DFT-r2SCAN run on Nb3Ru4Ta (P4/mmm, #123), 99Ru Mössbauer resonance finished: site-averaged isomer shift δIS (rel. to Ru metal) = 0.03 mm/s
DFT-r2SCAN run on MgZn2-type Ru2Tm, 99Ru Mössbauer resonance finished: site-averaged isomer shift δIS (rel. to Ru metal) = 0.16 mm/s
DFT-r2SCAN run on CuRu5V4 (P4/mmm, #123), 99Ru Mössbauer resonance finished: site-averaged isomer shift δIS (rel. to Ru metal) = 0.01 mm/s
DFT-r2SCAN run on Ru5Sc4Zr (P4/mmm, #123), 99Ru Mössbauer resonance finished: site-averaged isomer shift δIS (rel. to Ru metal) = -0.11 mm/s